Simulation summary

HSE06+BSE predicts that TiMgO₃ in No. 63 has an EB of the lowest-lying direct exciton of 0.558 eV and a refractive index at 589 nm including excitonic effects of 2.406. Experiment gives TiMgO3 (geikielite (hexagonal), R-3) a refractive index of 2.19 (mean index).
B3LYP predicts that InCu₂BS₄ in No. 82 has a ΔEf of -0.53 eV per atom.
r2SCAN+U predicts that BaFe₃P₃O₁₂ in No. 74 has a B/G ratio of 2.09, a P-wave velocity VP of 6.74 km s⁻¹, a sound velocity vT (shear mode) of 3.65 km s⁻¹, an average elastic wave velocity vm of 4.07 km s⁻¹, a Debye temperature θD of 522 K and a minimal lattice thermal conductivity (k_min) of 1.4 W/(m K).
r2SCAN+rVV10 gives InSe(0001) [P6₃/mmc] on top of As₂Te₃(100) [C2/m] a work of separation per unit area of 0.180 J/m^2, a closest atomic contact across the interface of 3.54 angstrom and an interface dipole Δ of 0.0494 eV.
DFT (r2SCAN) gives AlTaF₅ in No. 71 (remark: doubtful: a missing or small moment may come from starting with too little spin, or none) a D(E) averaged from about 0.2 eV below to about 0.2 eV above EF of 1.211 states/eV per atom.
LDA+U predicts that a sheet of Ta2Cr2O11 in R-3m (2 layers) has an electron effective mass of 0.65 m0.
r2SCAN+rVV10 and r2SCAN gives SnAg₂SiTe₄ in No. 42 a longitudinal e_max of 0.28 C m⁻², a maximum longitudinal piezoelectric strain constant of 10.1 pC/N, a largest shear piezoelectric modulus d of 25.7 pC/N, an absolute value of the hydrostatic piezoelectric modulus dh of 1.6 pC/N, a maximum clamped-film piezoelectric constant e31,f of 0.29 C m⁻² and a maximum harvesting FOM (e31,f)²/(ε_0ε_r) of 0.76 GPa.
PET-OMAD-S (machine-learned potential) gives BiAgSr₂ in No. 225 (remark: without LO-TO splitting) a highest Γ-point phonon frequency of 114 cm-1.